Computed values

According to r2SCAN, HfCoB3 in Cmcm has a mean atomic volume of 9.1 Å3/atom.